Calculated properties

Task: estimate the G₀W₀@r2SCAN result for BaSr2Y2Cu2PtO10 (#8) (start: r²SCAN).
Answer: G₀W₀(r²SCAN) bandgap 3.06 eV, minimum spin-conserving direct band gap (r2SCAN+G0W0) 3.22 eV, splitting between majority- and minority-spin conduction band minima in r²SCAN-based G0W0 0.09 eV and VBM spin splitting from G0W0 with an r2SCAN starting point 0.04 eV

Task: estimate the G₀W₀@r2SCAN result for CoScCrO4 (#74) (start: r²SCAN).
Answer: G₀W₀(r²SCAN) bandgap 2.71 eV, minimum spin-conserving direct band gap (r2SCAN+G0W0) 2.71 eV, splitting between majority- and minority-spin conduction band minima in r²SCAN-based G0W0 0.60 eV and VBM spin splitting from G0W0 with an r2SCAN starting point 1.22 eV